Calculated properties

crystal; symmetry; case; method; remark; surface IP [eV]
Al2 Au1 Cu1 Te4 (102) surface; I-4, #82; terminated by Te over CuAuAl2Te3, from the bulk band edges; hybrid DFT (HSE06); -; 5.36
ordered ZnSe0.5S0.5 (10-10) surface; P3m1, #156; terminated by ZnS over ZnSe, from the bulk band edges; DFT (r2SCAN); -; 5.89
Mo2SeTe3; Cm; sheet, 1 layer; v2-sregTM; doubtful; 5.27
SrFe2(P2O7)2; P-1; (112) surface, ending in O over half a plane of O and O, from the bulk band edges; r2SCAN+U; -; 8.90
Al1 Ca3 N3 (100) surface; P21/c, #14; terminated by Ca over Ca and N, from the bulk band edges; DFT (r2SCAN); -; 2.46
As1 Bi1 Ga2 (110) surface; I-42d, #122; d_slab = 6.4 Å; DFT (r2SCAN); -; 4.62
LaAsO3; P21/m; (10-1) surface, ending in As over 2 O, from the bulk band edges; hybrid DFT (HSE06); -; 6.29
orthorhombic PZO (001) surface; -; terminated by 2 O over 2 Zr, from the bulk band edges; hybrid DFT (HSE06); -; 5.68
smithsonite (zinc carbonate); R-3c, #167; (10-14) surface, terminated by O over ZnCO, from the bulk band edges; hybrid DFT (HSE06); -; 8.30
Cu1 In1 S1 Te1 (010) surface; Cc, #9; -; DFT (r2SCAN); -; 5.00
Li1 Na1 O1 (001) surface; P4/nmm, #129; -; DFT (r2SCAN); -; 2.61
ordered CuAlSe0.5S1.5 (110) surface; C2, #5; terminated by Cu over S and Cu, from the bulk band edges; hybrid DFT (HSE06); -; 6.05